Mo2C (Pbcn) by r²SCAN => superconducting pairing gap 0.98 meV, relative width of the superconducting gap distribution 29 %, superconducting London penetration depth 55 nm, coherence length in the superconducting state 56 nm, phonon-enhanced Sommerfeld coefficient 6.4 mJ/(K² mol of formula units), total density of states at E_F (spin up + spin down) 0.54 per eV per atom; vs measured: Sommerfeld coefficient = 6.81 mJ/(mol K²) (α-Mo2C, orthorhombic, carbon ordered)